DFT results

Task: estimate the r2SCAN result for RaCa<sub>6</sub>O<sub>17</sub>P<sub>4</sub> in R-3m, no. 166.
Answer: conventional cell volume (hexagonal axes) 1101 Å³, number of formula units Z 3 and volume per atom 13.11 Å³

Q: What does PBEsol give for Cr<sub>2</sub>Se<sub>3</sub> in P-31c, no. 163?
A: The cell volume V is 386.3 Å³ and the number of atoms in the cell is 20.

Q: What does PBEsol give for FeO in Fm-3m?
A: The cell volume V (8 atoms) is 76.70 Å³.

Q: What does PBEsol give for NbRhCo2 in P4/mmm?
A: The unit cell volume (Z = 1) is 49.87 Å³.